First-principles data

Q: What does rVV10 give for HfSe3 in P21/m?
A: The unit cell volume (Z = 2) is 195.4 Å³ and the volume per atom is 24.43 Å³.

Q: What does MACE-MPA-0 (machine-learned potential) give for orthorhombic Cu<sub>2</sub>Ag<sub>6</sub>In in Immm?
A: The unit cell volume (18 atoms) is 309.3 Å³.